orthorhombic Sc3AsO7 (space group C2221, #20)
functional: r²SCAN
3d orbital population per Sc atom (occupied states): 1.1
VBM-referenced center of mass of the occupied Sc 3d partial DOS: -2.74 eV
4s orbital population per As atom (occupied states): 0.6
VBM-referenced center of mass of the occupied As 4s partial DOS: -9.49 eV
4p orbital population per As atom (occupied states): 1.1
VBM-referenced center of mass of the occupied As 4p partial DOS: -5.78 eV

monoclinic Ga2BaGe2O8 (space group P21/c, #14)
functional: r²SCAN
highest phonon frequency ω_max: 902 cm⁻¹
highest zone-centre LO frequency: 902 cm⁻¹
average phonon wavenumber: 380 cm⁻¹
first-moment Debye temperature: 729 K
width of the largest phonon bandgap: 124 cm⁻¹
vibrational zero-point energy: 70.7 meV atom⁻¹